Calculated properties

| compound | symmetry | theory | result | expt. |
|---|---|---|---|---|
| Eu$_2$MgMoO$_6$ | C2/m | r²SCAN | energy above hull 0.0 meV/atom; cohesive energy 5.80 eV/atom; states at Fermi level 0.37 per eV per atom; unenhanced Sommerfeld coefficient 8.7 mJ/(mol K²); density 7.15 g/cm³ | - |
| CaVP$_4$O$_{12}$ | C2/c | r²SCAN+U | isochoric heat capacity (50 K) 45 J/(mol K); isochoric heat capacity (100 K) 113 J/(mol K); isochoric heat capacity (200 K) 218 J/(mol K); isochoric heat capacity (298 K) 284 J/(mol K); isochoric heat capacity (600 K) 380 J/(mol K); isochoric heat capacity (1000 K) 419 J/(mol K) | - |
| CrGeO$_4$ | I4$_1$md | r²SCAN, quasi-harmonic to first order, at constant pressure, with the electrons' part, if any | heat capacity at constant pressure at 300 K by r2SCAN 106.2 J/(mol K) | - |
| FeB-type TiSi | Pnma | r²SCAN, harmonic, at constant volume | harmonic heat capacity at 298 K by r2SCAN 41.6 J/(mol K) | heat capacity = 45.4 J/(mol K) (298 K) |